DFT results

Task: estimate the RS-DDH result for a W substitutional on Cu in wurtz-stannite MgCu2SiS4 (1 in 8).
Answer: calculated HOMO-LUMO gap 1.260 eV, cell spin magnetic moment 1 μ_B and maximum site-projected spin moment 0.544 μ_B

Q: What does r²SCAN give for ordered Cs0.75Na0.25Pb [Cmcm]?
A: The static dielectric constant is 14.1.